Simulation summary

compound & symmetry & system & method & remark & result \\
\hline
MnNiSi2 & P21 & - & r2SCAN+DMFT at 600 K with a fixed double counting, paramagnetic, with an assumed rate for phonons & - & resistivity at 600 K by DMFT 227 μΩ cm \\
CoTiGe & #189 & - & r2SCAN+DMFT at 600 K with a fixed double counting, paramagnetic, with an assumed rate for phonons & with mostly assumed scattering & resistivity at 600 K by DMFT 115 μΩ cm; paramagnet's Seebeck coefficient at 600 K by DMFT 28 μV/K \\
VRuO4 & #109 & double counting: following, bands: r2scan, kelvin: 600 & r2SCAN+DMFT at 600 K, paramagnetic, with an assumed rate for phonons & - & resistivity at 600 K by DMFT 469 μΩ cm \\